Compound  Space group  Theory  Result
Ga  Cmcm  PET-OMAD-S (machine-learned potential)  unit-cell volume 71.74 Å³; number of atoms in the cell 4
Ca2InGaP2  P4mm  PBEsol  unit-cell volume 141.7 Å³; number of atoms in the cell 6; volume per atom 23.62 Å³
WTa₂CN₂  Amm2, #38  PBEsol  unit-cell volume 126.3 Å³; number of formula units Z 2
CdZnAgPd  F4̄3m, #216  optB88-vdW  unit-cell volume (Z = 4) 274.9 Å³
ZrMgF₆  Imma, #74  r2SCAN  unit-cell volume 628.2 Å³; number of formula units Z 4; volume per atom 19.63 Å³
MoTiN  Pmn2₁, #31  r2SCAN  unit-cell volume (Z = 2) 71.98 Å³; volume per atom 12.00 Å³
SnSiTe₃  P3̄1m, #162  LDA  unit-cell volume 293.3 Å³; number of formula units Z 2; volume per atom 29.33 Å³
CsCl-type PdHf  -  r2SCAN  unit-cell volume (2 atoms) 36.24 Å³
ZnGe2O5  C2/c  PBEsol  unit-cell volume 364.4 Å³; number of atoms in the cell 32
FeSbO₄  I4₁md, #109  CHGNet 0.3.0 (machine-learned potential)  unit-cell volume 276.5 Å³; number of formula units Z 4
Ta4AlSi  I422  HSE06  unit-cell volume (Z = 2) 197.9 Å³
WS₂  P6₃/mmc, #194  LDA  unit-cell volume 102.5 Å³; number of atoms in the cell 6; volume per atom 17.08 Å³